Simulation summary

Sc4Pd15Sn (P4/mmm) was studied in r2SCAN meta-GGA, where its number of electrons in occupied 3d states per Sc atom equals 1.7, its band center ε_3d − E_F of occupied Sc states equals -2.56 eV, its number of electrons in occupied 4d states per Pd atom equals 9.3, its band center ε_4d − E_F of occupied Pd states equals -2.72 eV, its number of electrons in occupied 5s states per Sn atom equals 1.4 and its band center ε_5s − E_F of occupied Sn states equals -7.50 eV. NaU2O2Br6 (Immm) was studied in r²SCAN+rVV10, where its number of electrons in occupied 4p states per Br atom equals 5.3 and its centroid of the occupied Br 4p PDOS (E_VBM = 0) equals -2.76 eV. BaSr5Au4 (C2/m) was studied in r2SCAN meta-GGA, where its number of electrons in occupied 5p states per Ba atom equals 6.0, its band center ε_5p − E_F of occupied Ba states equals -14.24 eV, its number of electrons in occupied 5d states per Au atom equals 9.9 and its band center ε_5d − E_F of occupied Au states equals -4.62 eV. Within r2SCAN meta-GGA, Ti3NiPd3As4 (Pm) is found to have a number of electrons in occupied 4s states per As atom of 1.6, a band center ε_4s − E_F of occupied As states of -12.14 eV, a number of electrons in occupied 4p states per As atom of 3.8 and a band center ε_4p − E_F of occupied As states of -4.26 eV. C2H12Br4HgN6 (C2/c) was studied in r²SCAN+rVV10, where its number of electrons in occupied 1s states per H atom equals 0.5, its centroid of the occupied H 1s PDOS (E_VBM = 0) equals -7.67 eV, its number of electrons in occupied 4p states per Br atom equals 5.6 and its centroid of the occupied Br 4p PDOS (E_VBM = 0) equals -0.92 eV. Mg2Sn3O8 (C2/m) was studied in r2SCAN meta-GGA, where its number of electrons in occupied 5s states per Sn atom equals 0.7, its centroid of the occupied Sn 5s PDOS (E_VBM = 0) equals -5.90 eV, its number of electrons in occupied 5p states per Sn atom equals 0.9, its centroid of the occupied Sn 5p PDOS (E_VBM = 0) equals -3.34 eV, its number of electrons in occupied 2p states per O atom equals 5.1 and its centroid of the occupied O 2p PDOS (E_VBM = 0) equals -1.90 eV. Within r²SCAN+U, TlLa2FeO6 (P2_1/c) is found to have a number of electrons in occupied 6s states per Tl atom of 0.7, a centroid of the occupied Tl 6s PDOS (E_VBM = 0) of -6.20 eV, a number of electrons in occupied 6p states per Tl atom of 0.7, a centroid of the occupied Tl 6p PDOS (E_VBM = 0) of -3.47 eV, a number of electrons in occupied 2p states per O atom of 4.9 and a centroid of the occupied O 2p PDOS (E_VBM = 0) of -2.45 eV. Within r2SCAN meta-GGA, TiAgB (R3m) is found to have a number of electrons in occupied 3d states per Ti atom of 2.9, a band center ε_3d − E_F of occupied Ti states of -2.04 eV, a number of electrons in occupied 4d states per Ag atom of 9.8, a band center ε_4d − E_F of occupied Ag states of -4.79 eV, a number of electrons in occupied 2p states per B atom of 2.6 and a band center ε_2p − E_F of occupied B states of -5.00 eV. Within r2SCAN meta-GGA, MgAg6Zn12 (R-3m) is found to have a number of electrons in occupied 4d states per Ag atom of 9.9, a band center ε_4d − E_F of occupied Ag states of -5.39 eV, a number of electrons in occupied 3d states per Zn atom of 10 and a band center ε_3d − E_F of occupied Zn states of -7.85 eV. Within r2SCAN meta-GGA, La2Au6Ga3 (R-3c) is found to have a number of electrons in occupied 5d states per La atom of 2.1, a band center ε_5d − E_F of occupied La states of -2.79 eV, a number of electrons in occupied 4f states per La atom of 0.2, a band center ε_4f − E_F of occupied La states of -2.41 eV, a number of electrons in occupied 5d states per Au atom of 9.6 and a band center ε_5d − E_F of occupied Au states of -4.98 eV. Within r²SCAN+rVV10, C10H9CuN3O6PV (P-1) is found to have a number of electrons in occupied 1s states per H atom of 0.6 and a centroid of the occupied H 1s PDOS (E_VBM = 0) of -6.28 eV. ZnNiAs2O7 (P2_1/c) was studied in r²SCAN+U, where its number of electrons in occupied 4p states per As atom equals 1.2, its centroid of the occupied As 4p PDOS (E_VBM = 0) equals -5.24 eV, its number of electrons in occupied 2p states per O atom equals 5.1 and its centroid of the occupied O 2p PDOS (E_VBM = 0) equals -2.94 eV. Within r²SCAN+rVV10, Na5EuTaAs4 (Cc) is found to have a number of electrons in occupied 5d states per Eu atom of 1.5, a number of electrons in occupied 4f states per Eu atom of 6.9, a centroid of the occupied Eu 4f PDOS (E_VBM = 0) of -0.11 eV, a number of electrons in occupied 5d states per Ta atom of 3.9, a number of electrons in occupied 4s states per As atom of 1.6 and a centroid of the occupied As 4s PDOS (E_VBM = 0) of -10.57 eV. PtAgAu (C2/m) was studied in r2SCAN meta-GGA, where its number of electrons in occupied 5d states per Pt atom equals 9.2, its band center ε_5d − E_F of occupied Pt states equals -2.42 eV, its number of electrons in occupied 4d states per Ag atom equals 9.8, its band center ε_4d − E_F of occupied Ag states equals -4.46 eV, its number of electrons in occupied 5d states per Au atom equals 9.7 and its band center ε_5d − E_F of occupied Au states equals -4.23 eV. IrZnSn4 (C2/m) was studied in r2SCAN meta-GGA, where its number of electrons in occupied 5d states per Ir atom equals 8.2, its band center ε_5d − E_F of occupied Ir states equals -3.29 eV, its number of electrons in occupied 3d states per Zn atom equals 10, its band center ε_3d − E_F of occupied Zn states equals -8.07 eV, its number of electrons in occupied 5s states per Sn atom equals 1.6 and its band center ε_5s − E_F of occupied Sn states equals -7.44 eV. Pt3Cu2Ga (Cmmm) was studied in r2SCAN meta-GGA, where its number of electrons in occupied 4p states per Ga atom equals 2.3 and its band center ε_4p − E_F of occupied Ga states equals -4.92 eV.